SnTe2Se6 [No. 12] (at 300 K) was studied in r²SCAN+rVV10, where its lattice thermal conductivity along the a axis within a single 100 nm grain equals 1.4 W/(m·K), its lattice thermal conductivity along the b axis within a single 100 nm grain equals 2.8 W/(m·K) and its c-axis lattice thermal conductivity of a single 100 nm grain equals 1.2 W/(m·K).

Within r²SCAN+rVV10, LiCaBi [Pnma] (at 600 K) is found to have a lattice thermal conductivity along the a axis within a single 100 nm grain of 1.2 W/(m·K), a lattice thermal conductivity along the b axis within a single 100 nm grain of 1.3 W/(m·K) and a c-axis lattice thermal conductivity of a single 100 nm grain of 0.99 W/(m·K).

sodium metaborate [No. 167] (at 300 K) was studied in r2SCAN, where its lattice thermal conductivity along the a axis within a single 100 nm grain equals 1.3 W/(m·K), its lattice thermal conductivity along the b axis within a single 100 nm grain equals 1.3 W/(m·K) and its c-axis lattice thermal conductivity of a single 100 nm grain equals 1.0 W/(m·K).

Within r2SCAN, Zr2TiNi4Sb4 [No. 121] (at 600 K) is found to have a lattice thermal conductivity along the a axis within a single 100 nm grain of 2.9 W/(m·K), a lattice thermal conductivity along the b axis within a single 100 nm grain of 2.9 W/(m·K) and a c-axis lattice thermal conductivity of a single 100 nm grain of 2.6 W/(m·K).

MgMn2O4 [I41/amd] (at 300 K) was studied in r²SCAN+U, where its lattice thermal conductivity along the a axis within a single 100 nm grain equals 13 W/(m·K), its lattice thermal conductivity along the b axis within a single 100 nm grain equals 13 W/(m·K) and its c-axis lattice thermal conductivity of a single 100 nm grain equals 5.9 W/(m·K).

Y3ONTe2 [No. 62] (at 300 K) was studied in r2SCAN, where its lattice thermal conductivity along the a axis within a single 100 nm grain equals 0.98 W/(m·K), its lattice thermal conductivity along the b axis within a single 100 nm grain equals 3.9 W/(m·K) and its c-axis lattice thermal conductivity of a single 100 nm grain equals 1.3 W/(m·K).

Within r2SCAN, lanthanum orthoantimonate [No. 15] (at 300 K) is found to have a lattice thermal conductivity along the a axis within a single 100 nm grain of 5.6 W/(m·K), a lattice thermal conductivity along the b axis within a single 100 nm grain of 4.0 W/(m·K) and a c-axis lattice thermal conductivity of a single 100 nm grain of 5.5 W/(m·K).

Within r²SCAN+rVV10, PtCr2O8 [No. 12] (at 300 K) is found to have a lattice thermal conductivity along the a axis within a single 100 nm grain of 2.2 W/(m·K), a lattice thermal conductivity along the b axis within a single 100 nm grain of 5.5 W/(m·K) and a c-axis lattice thermal conductivity of a single 100 nm grain of 0.86 W/(m·K).

Within r²SCAN+U, BaMn(PO4)2 [No. 147] (at 600 K) is found to have a lattice thermal conductivity along the a axis within a single 100 nm grain of 2.6 W/(m·K), a lattice thermal conductivity along the b axis within a single 100 nm grain of 2.6 W/(m·K) and a c-axis lattice thermal conductivity of a single 100 nm grain of 1.1 W/(m·K).

LaGaOS2 [No. 57] (at 600 K) was studied in r2SCAN, where its lattice thermal conductivity along the a axis within a single 100 nm grain equals 1.1 W/(m·K), its lattice thermal conductivity along the b axis within a single 100 nm grain equals 1.2 W/(m·K) and its c-axis lattice thermal conductivity of a single 100 nm grain equals 1.5 W/(m·K).

CuSiAsS [No. 160] (at 600 K) was studied in r2SCAN, where its lattice thermal conductivity along the a axis within a single 100 nm grain equals 4.2 W/(m·K), its lattice thermal conductivity along the b axis within a single 100 nm grain equals 4.2 W/(m·K) and its c-axis lattice thermal conductivity of a single 100 nm grain equals 2.3 W/(m·K).

Within r²SCAN+U+rVV10, γ-iron(III) oxide-hydroxide [No. 36] (at 600 K) is found to have a lattice thermal conductivity along the a axis within a single 100 nm grain of 7.8 W/(m·K), a lattice thermal conductivity along the b axis within a single 100 nm grain of 2.1 W/(m·K) and a c-axis lattice thermal conductivity of a single 100 nm grain of 8.0 W/(m·K).

Within r2SCAN, Y3SbO3 [No. 12] (at 300 K) is found to have a lattice thermal conductivity along the a axis within a single 100 nm grain of 1.6 W/(m·K), a lattice thermal conductivity along the b axis within a single 100 nm grain of 2.5 W/(m·K) and a c-axis lattice thermal conductivity of a single 100 nm grain of 1.3 W/(m·K).

Within r²SCAN+U, MgNiCo3O8 [No. 166] (at 600 K) is found to have a lattice thermal conductivity along the a axis within a single 100 nm grain of 8.4 W/(m·K), a lattice thermal conductivity along the b axis within a single 100 nm grain of 8.4 W/(m·K) and a c-axis lattice thermal conductivity of a single 100 nm grain of 3.0 W/(m·K).

YCrTeO6 [No. 163] (at 300 K) was studied in r²SCAN+U, where its lattice thermal conductivity along the a axis within a single 100 nm grain equals 8.5 W/(m·K), its lattice thermal conductivity along the b axis within a single 100 nm grain equals 8.5 W/(m·K) and its c-axis lattice thermal conductivity of a single 100 nm grain equals 5.9 W/(m·K).

La2Te4O11 [No. 15] (at 300 K) was studied in r2SCAN, where its lattice thermal conductivity along the a axis within a single 100 nm grain equals 1.7 W/(m·K), its lattice thermal conductivity along the b axis within a single 100 nm grain equals 1.2 W/(m·K) and its c-axis lattice thermal conductivity of a single 100 nm grain equals 1.2 W/(m·K).